HSE06 + SOC predicts that Ca3W2N6 [#139] has a Seebeck coefficient S_a of the undoped material at room temperature of -2 μV K⁻¹, a Seebeck coefficient S_a of the undoped material at 600 K of -2 μV K⁻¹ and a Seebeck coefficient S_a of the undoped material at 900 K of -3 μV K⁻¹.
HSE06 + SOC predicts that Zn(NH3)2Se4 [#4] has a Seebeck coefficient along the most conductive principal axis at 900 K without doping of -1036 μV K⁻¹, an undoped Seebeck coefficient along the second-best conducting direction at 900 K of -478 μV K⁻¹ and an undoped Seebeck coefficient along the third-best conducting direction at 900 K of 789 μV K⁻¹.
HSE06 + SOC gives TaNiB2 [Pnma] an undoped c-axis Seebeck coefficient at room temperature of 12 μV K⁻¹, an undoped c-axis Seebeck coefficient at 600 K of 27 μV K⁻¹ and an undoped c-axis Seebeck coefficient at 900 K of 32 μV K⁻¹.
r2SCAN + SOC predicts that YSeS [#71] (remark: The undoped crystal's own electrons and holes change the coefficient by 10 μV/K or more up to 10¹⁸ per cm³ at 600 K and up to 10²⁰ at 900 K, and the second set's often at heavier doping and lower temperature too. Those values, of which some even have their sign reversed, hang on the gap, and on giving electrons and holes the same relaxation time. r2SCAN usually makes a gap too narrow. HSE06 gives these bands a gap of 1.24 eV) has a Seebeck coefficient S_a of the undoped material at 600 K of 716 μV K⁻¹, a Seebeck coefficient S_a of the undoped material at 900 K of 552 μV K⁻¹, an undoped b-axis Seebeck coefficient at 600 K of -673 μV K⁻¹, an undoped b-axis Seebeck coefficient at 900 K of -492 μV K⁻¹, an undoped c-axis Seebeck coefficient at 600 K of 370 μV K⁻¹ and an undoped c-axis Seebeck coefficient at 900 K of 462 μV K⁻¹.
HSE06 + SOC predicts that Rh3InSnSe2 [#166] has a Seebeck coefficient S_a of the undoped material at room temperature of -16 μV K⁻¹, a Seebeck coefficient S_a of the undoped material at 600 K of -22 μV K⁻¹, a Seebeck coefficient S_a of the undoped material at 900 K of -18 μV K⁻¹, an undoped c-axis Seebeck coefficient at room temperature of -26 μV K⁻¹, an undoped c-axis Seebeck coefficient at 600 K of -34 μV K⁻¹ and an undoped c-axis Seebeck coefficient at 900 K of -24 μV K⁻¹.
HSE06 + SOC predicts that CdAlSbTe [#160] has a S_undoped(900 K) of -492 μV K⁻¹.
r2SCAN + SOC gives InSiSe3 [#162] a Seebeck coefficient S_a of the undoped material at 900 K of -533 μV K⁻¹ and an undoped c-axis Seebeck coefficient at 900 K of -358 μV K⁻¹.
HSE06 + SOC gives InSe2 [#12] a Seebeck coefficient along the most conductive principal axis at 900 K without doping of 36 μV K⁻¹, an undoped Seebeck coefficient along the second-best conducting direction at 600 K of -676 μV K⁻¹, an undoped Seebeck coefficient along the second-best conducting direction at 900 K of -499 μV K⁻¹, an undoped Seebeck coefficient along the third-best conducting direction at 600 K of -574 μV K⁻¹ and an undoped Seebeck coefficient along the third-best conducting direction at 900 K of -416 μV K⁻¹.
HSE06 + SOC gives Ti2InC MAX phase a Seebeck coefficient S_a of the undoped material at 600 K of 13 μV K⁻¹, a Seebeck coefficient S_a of the undoped material at 900 K of 19 μV K⁻¹ and an undoped c-axis Seebeck coefficient at 900 K of -12 μV K⁻¹.
r2SCAN + SOC gives HfIr3B4 [#176] (remark: The undoped crystal's own electrons and holes change the coefficient by 10 μV/K or more up to 10²¹ per cm³ at 300 K, up to 10²¹ at 600 K and up to 10²¹ at 900 K, and the second set's often at heavier doping and lower temperature too. Those values, of which some even have their sign reversed, hang on the overlap, and on giving electrons and holes the same relaxation time. r2SCAN can close a real gap. HSE06 gives these bands no gap) a Seebeck coefficient S_a of the undoped material at room temperature of -10 μV K⁻¹, a Seebeck coefficient S_a of the undoped material at 600 K of -14 μV K⁻¹, a Seebeck coefficient S_a of the undoped material at 900 K of -18 μV K⁻¹, an undoped c-axis Seebeck coefficient at room temperature of 8 μV K⁻¹, an undoped c-axis Seebeck coefficient at 600 K of 12 μV K⁻¹ and an undoped c-axis Seebeck coefficient at 900 K of 11 μV K⁻¹.
r2SCAN + SOC predicts that Cu2SnS3 [Cc] (remark: The undoped crystal's own electrons and holes change the coefficient by 10 μV/K or more up to 10¹⁹ per cm³ at 300 K, up to 10²⁰ at 600 K and up to 10²⁰ at 900 K, and the second set's often at heavier doping and lower temperature too. Those values, of which some even have their sign reversed, hang on the gap, and on giving electrons and holes the same relaxation time. r2SCAN usually makes a gap too narrow. HSE06 gives these bands a gap of 0.57 eV) has a S_undoped(300 K) of -24 μV K⁻¹, a S_undoped(600 K) of -18 μV K⁻¹ and a S_undoped(900 K) of -22 μV K⁻¹.
r2SCAN + SOC predicts that Sr2Pb [#62] (remark: The undoped crystal's own electrons and holes change the coefficient by 10 μV/K or more up to 10¹⁹ per cm³ at 600 K and up to 10²⁰ at 900 K, and the second set's often at heavier doping and lower temperature too. Those values, of which some even have their sign reversed, hang on the gap, and on giving electrons and holes the same relaxation time. r2SCAN usually makes a gap too narrow. HSE06 gives these bands a gap of 0.12 eV) has a Seebeck coefficient S_a of the undoped material at 600 K of 54 μV K⁻¹, an undoped b-axis Seebeck coefficient at room temperature of -501 μV K⁻¹, an undoped b-axis Seebeck coefficient at 600 K of -354 μV K⁻¹ and an undoped b-axis Seebeck coefficient at 900 K of -283 μV K⁻¹.
HSE06 + SOC predicts that In2GaAlTe4 [#5] has a Seebeck coefficient along the most conductive principal axis at 600 K without doping of -633 μV K⁻¹, a Seebeck coefficient along the most conductive principal axis at 900 K without doping of -470 μV K⁻¹, an undoped Seebeck coefficient along the second-best conducting direction at 600 K of 523 μV K⁻¹, an undoped Seebeck coefficient along the second-best conducting direction at 900 K of 427 μV K⁻¹, an undoped Seebeck coefficient along the third-best conducting direction at 600 K of 367 μV K⁻¹ and an undoped Seebeck coefficient along the third-best conducting direction at 900 K of 336 μV K⁻¹.
HSE06 + SOC gives MoAl3 [#12] an undoped Seebeck coefficient along the third-best conducting direction at room temperature of 257 μV K⁻¹, an undoped Seebeck coefficient along the third-best conducting direction at 600 K of 147 μV K⁻¹ and an undoped Seebeck coefficient along the third-best conducting direction at 900 K of 70 μV K⁻¹.
r2SCAN + SOC gives AuTe2Cl [#63] (remark: The undoped crystal's own electrons and holes change the coefficient by 10 μV/K or more up to 10²⁰ per cm³ at 300 K, up to 10²⁰ at 600 K and up to 10²⁰ at 900 K, and the second set's often at heavier doping and lower temperature too. Those values, of which some even have their sign reversed, hang on the overlap, and on giving electrons and holes the same relaxation time. r2SCAN can close a real gap. HSE06 gives these bands no gap) a Seebeck coefficient S_a of the undoped material at room temperature of 18 μV K⁻¹, a Seebeck coefficient S_a of the undoped material at 600 K of 26 μV K⁻¹, a Seebeck coefficient S_a of the undoped material at 900 K of 23 μV K⁻¹, an undoped b-axis Seebeck coefficient at room temperature of -114 μV K⁻¹, an undoped b-axis Seebeck coefficient at 600 K of -172 μV K⁻¹ and an undoped b-axis Seebeck coefficient at 900 K of -198 μV K⁻¹.
r2SCAN + SOC gives Ag2In2SiS6 [Cc] a S_undoped(900 K) of -704 μV K⁻¹.